| Formula | Symmetry | Functional | Frequency of the lowest Γ-point optical mode (negative values denote imaginary frequencies) [cm⁻¹] |
|---|---|---|---|
| trigonal CsK2ScP2O8 | P-3m1, trigonal | HSE12 | 51.16 |
| rhombohedral Ca2Co3P | R-3m, rhombohedral | PET-OMat-S (machine-learned potential) | -107.2 |